Simulation summary

PBEsol+DMFT run on CrSi in #14 finished: electronic heat capacity coefficient γ = 4.018 mJ/(mol K²)
PBEsol+DMFT run on CuZnS2 in #156 finished: electronic heat capacity coefficient γ = 5.044 mJ/(mol K²)
PBEsol+DMFT run on Nb2WMo in Fm-3m finished: electronic heat capacity coefficient γ = 5.432 mJ/(mol K²)
PBEsol+DMFT run on InGa2TiP4 in #111, lattice fixed to that of InGa2AlP4 finished: electronic heat capacity coefficient γ = 15.088 mJ/(mol K²)
PBEsol+DMFT run on RhAl3 in #15 finished: electronic heat capacity coefficient γ = 3.752 mJ/(mol K²)
PBEsol+DMFT run on Mg2TiAu3 in #123, (101)-oriented surface, 12.1 Å slab finished: electronic heat capacity coefficient γ = 18.498 mJ/(mol K²)
PBEsol+DMFT run on V3Ta2WC6 in #99 finished: electronic heat capacity coefficient γ = 15.04 mJ/(mol K²)
PBEsol+DMFT run on VS in #62, +0.5% isotropic strain within the (001) plane finished: electronic heat capacity coefficient γ = 7.076 mJ/(mol K²)
PBEsol+DMFT run on Ni2AuSn2 in P3m1, at 9 GPa finished: electronic heat capacity coefficient γ = 5.095 mJ/(mol K²)
PBEsol+DMFT run on Co8In in I4/mmm, (001) surface, 3.6 Å film finished: electronic heat capacity coefficient γ = 382.59 mJ/(mol K²)
PBEsol+DMFT run on LuCrO4 in #15 finished: electronic heat capacity coefficient γ = 28.026 mJ/(mol K²)
PBEsol+DMFT run on Mg2MnN3 in #2, -1% [001] uniaxial strain finished: electronic heat capacity coefficient γ = 14.964 mJ/(mol K²)
PBEsol+DMFT run on ScPd4Au in #65, (100)-oriented surface, 4.0 Å slab finished: electronic heat capacity coefficient γ = 6.846 mJ/(mol K²)
PBEsol+DMFT run on Zr3TiCo4Ge4 in #6, ε = +2.4% along [100], all other strain components zero finished: electronic heat capacity coefficient γ = 26.93 mJ/(mol K²)
PBEsol+DMFT run on Mo3Ru3AgAl in #25 finished: electronic heat capacity coefficient γ = 25.216 mJ/(mol K²)
PBEsol+DMFT run on Ti6O in Cmmm, (010) surface, 8.1 Å film finished: electronic heat capacity coefficient γ = 37.772 mJ/(mol K²)